Ba8Sr2Mg intermetallic (C2/m)
functional: r²SCAN
E_coh: 1.97 eV atom⁻¹
D_calc: 3.26 g/cm³

Rb2MgNiH6 (rubidium magnesium nickel hydride) (P-3m1)
functional: r²SCAN
E_coh: 2.45 eV atom⁻¹
D_calc: 2.85 g/cm³

ZrFeIrIn (F-43m)
functional: r²SCAN
E_coh: 5.37 eV atom⁻¹
D_calc: 11.17 g/cm³
ΔH_f (incl. SOC): -0.399 eV atom⁻¹